DFT results

Li2 Na3 O6 Re1 (C2/m)
functional: r2SCAN
energy above the hull (EAH): 11 meV atom⁻¹
cohesive energy: 4.58 eV atom⁻¹
crystal density: 4.88 g/cc
DFT+SOC formation energy: -1.989 eV atom⁻¹

YTiIr (P4/nmm)
functional: r2SCAN
total magnetic moment per atom: 0.00 μ_B/atom

Au4 Ga4 Sc3 (Immm)
functional: r2SCAN
spectral position of the reflectivity minimum: 580 nm
reflectance at the dip: 47 %

Bi2 S4 Si1 (Ccce)
functional: HSE06
theoretical VBM–CBM gap: 1.32 eV

Ag1 Au2 Cu1 (P4/mmm)
functional: r2SCAN
interband ε2 at 3 eV: 7.5
interband ε2 at 5 eV: 4.6

Ga3 Hf1 Ir2 Ni1 Zr2 (Amm2)
functional: r2SCAN
interband ε2 at 0.5 eV: 34
interband ε2 at 0.75 eV: 25
interband ε2 at 1 eV: 24
interband ε2 at 1.25 eV: 31
interband ε2 at 1.5 eV: 32
interband ε2 at 2 eV: 24

Cu2 Hg1 O3 (Pmmn)
functional: r2SCAN
abs(m_spin) on Cu (SOC): 0.52 Bohr magnetons

Mo1 Ru1 V4 (P4/mmm)
functional: r2SCAN
remark: metallic, and in good metals electrons carry most of the heat
bulk-to-shear modulus ratio: 2.62
longitudinal acoustic velocity: 6.61 km s⁻¹
transverse speed of sound: 3.33 km s⁻¹
mean sound speed: 3.73 km s⁻¹
θ_Debye: 466 K
minimum phonon thermal conductivity: 1.3 W/m·K

Ag1 Ga1 O4 Zn2 (I-42m), point defect Li(Zn), in equilibrium with the host's decomposition products
functional: r2SCAN with HSE06 band edges
formation energy E_f of the defect with charge 0 for a Fermi level at the top of the valence band: 0.60 eV
formation energy E_f of the defect with charge -1 for a Fermi level at the top of the valence band: 1.69 eV

Ir1 Sc3 (Pnma)
functional: r2SCAN
C_abs/V of a small sphere in water (400–700 nm): 16 μm²/μm³
C_abs/V of a small sphere in water (700–1350 nm): 6.1 μm²/μm³

N3 Y1 Zr2 (I4/mmm)
functional: LDA
atomic volume: 12.3 Å³ per atom

Ag1 In2 Mg1 Sr1 (Imm2)
functional: r2SCAN
remark: metallic, and in good metals electrons carry most of the heat
bulk-to-shear modulus ratio: 2.57
longitudinal acoustic velocity: 3.53 km s⁻¹
transverse speed of sound: 1.79 km s⁻¹
mean sound speed: 2.00 km s⁻¹
θ_Debye: 200 K
minimum phonon thermal conductivity: 0.45 W/m·K

Na1 O4 Pu1 Rb2 (P2/m)
functional: r2SCAN
hole effective mass along the b axis: 2.7 m_e

silica (SiO₂) (Ama2)
functional: r2SCAN
effective hole mass parallel to a: 3.1 m_e
hole effective mass along the c axis: 5.8 m_e
hole effective mass along the b axis: 8.5 m_e

In1 Li2 Rh1 (F-43m)
functional: r2SCAN
C11: 92.5 GPa
C12: 70.6 GPa
C44: 47.7 GPa

Sn1 Zn1 (P6₃/mmc)
functional: r2SCAN
interband ε2 at 3 eV: 9.2
interband ε2 at 5 eV: 3.2

Ca5Ga2Al3Sn (P-6m2)
functional: r2SCAN
450 nm reflectance: 54 %
550 nm reflectance: 57 %
633 nm reflectance: 54 %
650 nm reflectance: 55 %

Mo1 Nb1 Ru1 (P4/nmm)
functional: r2SCAN
shear modulus: 93.3 GPa
elastic modulus: 247 GPa
Poisson's ratio ν: 0.33
crystal density: 10.1 g/cc
hydrostatic bulk modulus: 238 GPa
universal elastic anisotropy index: 0.29

Er1 Rh1 Sn1 (P-62m)
functional: r2SCAN
shear modulus: 47.9 GPa
elastic modulus: 127 GPa
Poisson's ratio ν: 0.32
crystal density: 10.6 g/cc
hydrostatic bulk modulus: 120 GPa
universal elastic anisotropy index: 0.46

Cd1 Mg2 O4 Zn1 (I-42m), point defect F(O)
functional: HSE06
(+/0) donor level above the valence band: 2.92 eV
donor ionization energy (+/0): 0.07 eV

Ca2Pd3Au (R-3m)
functional: r2SCAN
E_f: -0.75 eV atom⁻¹

Ca1 Ir2 La2 (P4/mbm)
functional: r2SCAN
atomic volume: 25.2 Å³ per atom

Ca1 S2 Sr1 (P4/nmm), temperature: 600 K
functional: r2SCAN+rVV10
cubic anharmonicity of the forces at classical thermal amplitudes as a percentage of the harmonic term: 23
four-phonon scattering as a percentage of all scattering of heat-carrying phonons: 15
tunnelling contribution as a percentage of thermal conductivity: 4

Al2 Cu3 Zr1 (P6/mmm)
functional: r2SCAN
unscreened free-electron (Drude) plasma energy: 4.23 eV
lowest plasmon energy: 15.63 eV
plasmonic figure of merit −ε′/ε″ at 633 nm: 0.18
solar absorptivity of the opaque material: 43 %
light transmittance τv of a 10 nm layer: 35 %
width of the hyperbolic region: 0.00 eV